{"formula": "Rh3Pb2Se2", "sg": "R-3m, no. 166", "xc": "AM05", "volume of the unit cell (hexagonal axes) [Å³]": 405.4, "number of formula units Z": 3}
{"formula": "HfZr3Ni2Ge2Si2", "sg": "Cm, no. 8", "xc": "GGA-PBEsol", "volume of the unit cell (20 atoms) [Å³]": 319.2, "volume per atom [Å³]": 15.96}
{"formula": "BaSrPt2Ni2", "sg": "Imm2", "xc": "GGA-PBEsol", "volume of the unit cell [Å³]": 219.7, "number of atoms in the cell": 12}
{"formula": "matlockite-type BaFI", "sg": "P4/nmm", "xc": "PBE+D3(BJ)", "volume of the unit cell (6 atoms) [Å³]": 172.8}
{"formula": "Cs4AuBr3", "sg": "Cmmm, no. 65", "xc": "r²SCAN", "volume of the unit cell (Z = 2) [Å³]": 780.9}
{"formula": "Ca8ZnGa2", "sg": "C2/m, no. 12", "xc": "r²SCAN", "volume of the unit cell [Å³]": 684.2, "number of atoms in the cell": 22}
{"formula": "CsNaO8BrCl", "sg": "R3m, no. 160", "xc": "HSE", "volume of the unit cell (hexagonal axes, 36 atoms) [Å³]": 608.5, "volume per atom [Å³]": 16.90}
{"formula": "Sr8Al4TaNb3O24", "sg": "Pm-3m, no. 221", "xc": "HSE", "volume of the unit cell [Å³]": 469.6, "number of formula units Z": 1}
{"formula": "CdHgS2", "sg": "Pmc21", "xc": "GGA-PBEsol", "volume of the unit cell [Å³]": 200.2, "number of formula units Z": 2}
{"formula": "Mg7Ga", "sg": "P-6m2, no. 187", "xc": "MACE-MPA-0 (machine-learned potential)", "volume of the unit cell [Å³]": 175.2, "number of formula units Z": 1}
{"formula": "LuIn3O6", "sg": "R32, no. 155", "xc": "r²SCAN", "volume of the unit cell (hexagonal axes) [Å³]": 1561, "number of formula units Z": 12}
{"formula": "Mo2C", "sg": "P-3m1", "xc": "HSE03", "volume of the unit cell [Å³]": 36.83, "number of formula units Z": 1}
{"formula": "NdBiO2Br2", "sg": "P4mm, no. 99", "xc": "r²SCAN", "volume of the unit cell (Z = 1) [Å³]": 129.3, "volume per atom [Å³]": 21.55}
{"formula": "NbMo2Ru3", "sg": "P-6m2, no. 187", "xc": "r²SCAN", "volume of the unit cell [Å³]": 89.60, "number of formula units Z": 1}
{"formula": "Cs2TiSe3", "sg": "Cmcm, no. 63", "xc": "r²SCAN", "volume of the unit cell (Z = 4) [Å³]": 849.3}
{"formula": "Sr3MoO5", "sg": "P4/mmm, no. 123", "xc": "r²SCAN+rVV10", "volume of the unit cell [Å³]": 134.7, "number of formula units Z": 1}
{"formula": "pyrite-type PdSb2", "xc": "GGA-PBE", "volume of the unit cell [Å³]": 282.6, "number of formula units Z": 4, "volume per atom [Å³]": 23.55}
{"formula": "C14 Laves phase Na2K", "xc": "rev-vdW-DF2", "volume of the unit cell (12 atoms) [Å³]": 573.8}
{"formula": "Na2O", "sg": "Fd-3m", "xc": "HSE", "volume of the unit cell (Z = 8) [Å³]": 977.8}
{"formula": "Ti4CN3", "sg": "Pmmm, no. 47", "xc": "GFN1-xTB (tight binding)", "volume of the unit cell [Å³]": 150.1, "number of formula units Z": 2, "volume per atom [Å³]": 9.379}
{"formula": "Y2ScGaO6", "sg": "R-3, no. 148", "xc": "SevenNet-l3i5+D3(BJ) (machine-learned potential)", "volume of the unit cell (hexagonal axes, Z = 3) [Å³]": 360.2, "volume per atom [Å³]": 12.01}
{"formula": "Ni2InSb", "sg": "P2_1, no. 4", "xc": "GGA-PBE", "volume of the unit cell (Z = 2) [Å³]": 137.5, "volume per atom [Å³]": 17.19}
{"formula": "HfZr3Pd6Ag2", "sg": "I4mm, no. 107", "xc": "SevenNet-0 (machine-learned potential)", "volume of the unit cell [Å³]": 429.5, "number of formula units Z": 2, "volume per atom [Å³]": 17.90}
{"formula": "CdZn2Te2Se", "sg": "P3m1, no. 156", "xc": "Stillinger-Weber (force field)", "volume of the unit cell (6 atoms) [Å³]": 168.3}
{"formula": "ScInGaAlO6", "sg": "R3", "xc": "MS1", "volume of the unit cell (hexagonal axes) [Å³]": 315.1, "number of atoms in the cell": 30, "volume per atom [Å³]": 10.50}
{"formula": "YHfGe2N5", "sg": "P2_1/m, no. 11", "xc": "r²SCAN", "volume of the unit cell (18 atoms) [Å³]": 235.6, "volume per atom [Å³]": 13.09}
{"formula": "Zr6N6TeS2", "sg": "P-31m, no. 162", "xc": "r²SCAN+SOC", "volume of the unit cell [Å³]": 230.9, "number of formula units Z": 1}
{"formula": "CdPbPF", "sg": "P-6m2, no. 187", "xc": "PET-MAD-S 1.6 (machine-learned potential)", "volume of the unit cell (4 atoms) [Å³]": 110.2}
{"formula": "Ba2LuPaO6", "sg": "I4/m, no. 87", "xc": "r²SCAN", "volume of the unit cell (Z = 2) [Å³]": 327.0}
{"formula": "Ge6Sn2Se7Te", "sg": "Pm, no. 6", "xc": "LDA", "volume of the unit cell [Å³]": 370.6, "number of formula units Z": 1}
{"formula": "Mg2ZnSe2Te", "sg": "Cmc21", "xc": "r²SCAN", "volume of the unit cell [Å³]": 651.8, "number of formula units Z": 4}
{"formula": "MgSnO3", "sg": "P-31c, no. 163", "xc": "r²SCAN", "volume of the unit cell [Å³]": 228.6, "number of atoms in the cell": 20}